Calculated properties

formula	symmetry	theory	solar-weighted absorptance of an optically thick sample [%]	T_vis of a 10 nm film [%]	width of the hyperbolic region [eV]	average imaginary part of the interband relative permittivity (800–2500 nm)
HfMoSb4	Cm	DFT (r2SCAN)	49	18	0.00	20